## Na2Rh3PdB4 in C2
DFT-r2SCAN results
cell volume (20 atoms): 281.8 Å³
volume per atom: 14.09 Å³

## Mg3CdO4 in P-6m2
SevenNet-0 (machine-learned potential) results
cell volume (8 atoms): 102.5 Å³
volume per atom: 12.82 Å³

## Hf3Mg2 in R-3m
vdW-DF-C09 results
cell volume (hexagonal axes, Z = 3): 313.7 Å³
volume per atom: 20.91 Å³

## Ga2Al3Sb5 in R3m
DFT-PBEsol results
cell volume (hexagonal axes): 867.8 Å³
number of formula units Z: 3

## Pd3Cu2 in R-3m
DFT-PBEsol results
cell volume (hexagonal axes): 201.1 Å³
number of atoms in the cell: 15

## Au2BiGaO4 in P-3m1
MACE-MPA-0 (machine-learned potential) results
cell volume (Z = 1): 124.1 Å³

## KLiIr4Si4 in P4/mmm
DFT-PBE results
cell volume: 186.5 Å³
number of atoms in the cell: 10

## Ti2ZnAl in I4/mmm
DFT (LDA) results
cell volume: 117.8 Å³
number of formula units Z: 2

## LiAgHgI4 in P222
DFT-r2SCAN results
cell volume (7 atoms): 264.4 Å³

## MgCo3Sn4O12 in Im-3
PBE+U results
cell volume: 471.2 Å³
number of formula units Z: 2

## cubic perovskite cesium strontium chloride
r2SCAN+rVV10 results
cell volume (5 atoms): 177.8 Å³
volume per atom: 35.57 Å³

## K2BaSnSe4 in Fddd
DFT-PBE results
cell volume: 2261 Å³
number of formula units Z: 8
volume per atom: 35.33 Å³

## KNaSn2Bi2 in P4mm
r2SCAN+SOC results
cell volume: 226.6 Å³
number of atoms in the cell: 6

## Ni3HfO5 in Pc
r2SCAN+U results
cell volume: 740.9 Å³
number of atoms in the cell: 72

## InAlS2 in C2/m
DFT-HSE06 results
cell volume: 413.1 Å³
number of formula units Z: 4

## scheelite-type yttrium orthoarsenate
DFT-r2SCAN results
cell volume: 280.1 Å³
number of atoms in the cell: 24

## Li2CuTaSe4 in I222
vdW-DF-cx results
cell volume (16 atoms): 365.4 Å³

## NiIrSn2 in Pmma
DFT-r2SCAN results
cell volume: 147.2 Å³
number of formula units Z: 2

## Cu2Ta4O11 in R-3c
r2SCAN+U results
cell volume (hexagonal axes, Z = 6): 1227 Å³

## Y3IrO6 in R-3
PBE0 results
cell volume (hexagonal axes): 819.0 Å³
number of formula units Z: 6

## CuMnOSe in Pmmn
DFT-r2SCAN results
cell volume (8 atoms): 120.2 Å³

## Ag2Ta4O11 in R-3c
DFT-HSE06 results
cell volume (hexagonal axes): 1235 Å³
number of atoms in the cell: 102

## half-Heusler HfPdSn in F-43m
DFT (LDA) results
cell volume (Z = 4): 242.8 Å³

## LiHfRhPb in F-43m
MACE-MPA-0+D3(BJ) (machine-learned potential) results
cell volume (Z = 4): 266.7 Å³

## LiTiFePt in F-43m
PET-OMat-S (machine-learned potential) results
cell volume (16 atoms): 213.1 Å³
volume per atom: 13.32 Å³

## rock-salt zirconium(III) nitride in Fm-3m
HISS results
cell volume (8 atoms): 94.50 Å³

## BaMgRh2N2 in P4/mmm
DFT-r2SCAN results
cell volume: 109.1 Å³
number of atoms in the cell: 6
volume per atom: 18.18 Å³

## GeHgS2 in P3m1
DFT-PBEsol results
cell volume: 89.37 Å³
number of atoms in the cell: 4

## LaYPd2 in P4/mmm
r2SCAN+SOC results
cell volume: 92.18 Å³
number of formula units Z: 1

## InB3NP3 in Pm
DFT (LDA) results
cell volume (Z = 1): 102.4 Å³

## TaTiGe2Si2 in F222
PET-MAD-S 1.6 (machine-learned potential) results
cell volume: 359.9 Å³
number of formula units Z: 4

## AlB2-type TiB2 in P6/mmm
DFT-PBEsol results
cell volume: 25.15 Å³
number of atoms in the cell: 3